Simulation summary

zincblende CdS, uniaxial strain ε = +1% along [001] by PBEsol → ΔE vs. the undeformed cell 0.196 meV atom⁻¹, uniaxial stress (tension positive) 0.265 GPa
NaCl, +1.6% biaxial strain parallel to (110) by rSCAN → ΔE vs. the undeformed cell 0.787 meV atom⁻¹, average in-plane stress (σ<sub>xx</sub> + σ<sub>yy</sub>)/2 (tensile > 0) 0.623 GPa
AgInAt<sub>4</sub> (space group I-4, No. 82), +1.6% biaxial strain in (001), no Poisson relaxation by PBEsol → ΔE vs. the undeformed cell 1.022 meV atom⁻¹, average in-plane stress (σ<sub>xx</sub> + σ<sub>yy</sub>)/2 (tensile > 0) 0.230 GPa
Ag<sub>5</sub>Al (space group P4/mmm, No. 123), uniaxial strain ε = -1.5% along [100] by EAM (force field) → ΔE vs. the undeformed cell 1.150 meV atom⁻¹, uniaxial stress (tension positive) -1.511 GPa
BiTeS (space group C2/m, No. 12), uniaxial strain ε = +1.2% along [010] by PET-OMAD-S (machine-learned potential) → ΔE vs. the undeformed cell 0.642 meV atom⁻¹, uniaxial stress (tension positive) 0.543 GPa
HfO<sub>2</sub> (space group Pmn2<sub>1</sub>, No. 31), under +2.25% shear between [100] and [010] by PBEsol → ΔE vs. the undeformed cell 1.602 meV atom⁻¹, σ<sub>shear</sub> 2.061 GPa
CaO<sub>3</sub> (space group Aea2, No. 41), +1.5% biaxial strain parallel to (001) by PBEsol → ΔE vs. the undeformed cell 2.053 meV atom⁻¹, average in-plane stress (σ<sub>xx</sub> + σ<sub>yy</sub>)/2 (tensile > 0) 1.863 GPa
InGa<sub>5</sub>P<sub>2</sub>As<sub>4</sub> (space group Pm, No. 6), +2.4% biaxial strain in (001), no Poisson relaxation by GFN1-xTB (tight binding) → ΔE vs. the undeformed cell 11.85 meV atom⁻¹, average in-plane stress (σ<sub>xx</sub> + σ<sub>yy</sub>)/2 (tensile > 0) 3.171 GPa
B2PAs (space group I-42d), -0.8% biaxial strain in the (100) plane by GFN1-xTB (tight binding) → ΔE vs. the undeformed cell 1.666 meV atom⁻¹, average in-plane stress (σ<sub>xx</sub> + σ<sub>yy</sub>)/2 (tensile > 0) -2.715 GPa
ordered Zn<sub>0.5</sub>Mg<sub>0.5</sub>Se<sub>0.25</sub>Te<sub>0.75</sub> (space group R3m, No. 160), uniaxial strain ε = +2% along [11-20] by AM05 → ΔE vs. the undeformed cell 2.074 meV atom⁻¹, uniaxial stress (tension positive) 1.018 GPa
NbWSe<sub>2</sub>Te<sub>2</sub> (space group P3m1, No. 156), +1% biaxial strain parallel to (0001) by r²SCAN+rVV10 → ΔE vs. the undeformed cell 2.414 meV atom⁻¹, average in-plane stress (σ<sub>xx</sub> + σ<sub>yy</sub>)/2 (tensile > 0) 1.680 GPa
Ta<sub>2</sub>CrFeRu<sub>2</sub> (space group C2/m, No. 12), uniaxial strain ε = +4.5% along [100] by MACE-MPA-0 (machine-learned potential) → ΔE vs. the undeformed cell 17.84 meV atom⁻¹, uniaxial stress (tension positive) 8.455 GPa
Sc<sub>3</sub>Pd<sub>2</sub>Ni (space group P4/mmm, No. 123), -3% axial strain along [110] at fixed cross-section by r²SCAN+SOC (remark: doubtful) → ΔE vs. the undeformed cell 8.630 meV atom⁻¹
TcPdO<sub>4</sub> (space group P2<sub>1</sub>/c, No. 14), +3% biaxial strain parallel to (001) by MACE-MPA-0 (machine-learned potential) → ΔE vs. the undeformed cell 12.08 meV atom⁻¹, average in-plane stress (σ<sub>xx</sub> + σ<sub>yy</sub>)/2 (tensile > 0) 5.347 GPa
Pb<sub>3</sub>Sn<sub>2</sub>S<sub>4</sub>Se (space group R3m, No. 160), -1.6% biaxial strain parallel to (0001) by PBEsol → ΔE vs. the undeformed cell 3.203 meV atom⁻¹, average in-plane stress (σ<sub>xx</sub> + σ<sub>yy</sub>)/2 (tensile > 0) -1.248 GPa
Ga<sub>2</sub>AlPAs<sub>2</sub> (space group I-4m2, No. 119), +1.6% biaxial strain in (001), no Poisson relaxation by r2SCAN → ΔE vs. the undeformed cell 5.863 meV atom⁻¹, average in-plane stress (σ<sub>xx</sub> + σ<sub>yy</sub>)/2 (tensile > 0) 2.696 GPa
Zr6MoWN12 (space group Cm), +1.5% uniaxial strain along [010], other dimensions held by r2SCAN → ΔE vs. the undeformed cell 3.014 meV atom⁻¹, uniaxial stress (tension positive) 5.505 GPa
TlNO<sub>2</sub> (space group P3<sub>1</sub>21, No. 152), -1.2% biaxial strain parallel to (0001) by r2SCAN → ΔE vs. the undeformed cell 1.033 meV atom⁻¹, average in-plane stress (σ<sub>xx</sub> + σ<sub>yy</sub>)/2 (tensile > 0) -0.567 GPa
Co3BSn (space group Pm-3m), +0.75% shear strain between [001] and [110] by MACE-MPA-0 (machine-learned potential) → ΔE vs. the undeformed cell 0.124 meV atom⁻¹, σ<sub>shear</sub> 0.454 GPa
ordered In<sub>0.75</sub>Al<sub>0.25</sub>Sb (space group P2/m, No. 10), under +3.6% shear between [100] and [010] by PET-MAD-S 1.6 (machine-learned potential) → ΔE vs. the undeformed cell 2.833 meV atom⁻¹, σ<sub>shear</sub> 0.950 GPa
HfRhNiCu (space group Pmmm), -1.6% biaxial strain in the (001) plane by PET-OMat-S (machine-learned potential) → ΔE vs. the undeformed cell 7.241 meV atom⁻¹, average in-plane stress (σ<sub>xx</sub> + σ<sub>yy</sub>)/2 (tensile > 0) -5.370 GPa
NbTe4 (space group P4/mcc), -0.75% biaxial strain in the (100) plane by r2SCAN → ΔE vs. the undeformed cell 1.075 meV atom⁻¹, average in-plane stress (σ<sub>xx</sub> + σ<sub>yy</sub>)/2 (tensile > 0) -0.721 GPa
Sn<sub>3</sub>SeTe<sub>2</sub> (space group P-3m1, No. 164), uniaxial strain ε = +0.5% along [0001] by LAK → ΔE vs. the undeformed cell 0.117 meV atom⁻¹, uniaxial stress (tension positive) 0.235 GPa
Ta<sub>4</sub>SnC<sub>2</sub>Se (space group P-6m2, No. 187), +3% axial strain along [1-100] at fixed cross-section by PET-MAD-S 1.6 (machine-learned potential) → ΔE vs. the undeformed cell 10.08 meV atom⁻¹, uniaxial stress (tension positive) 6.869 GPa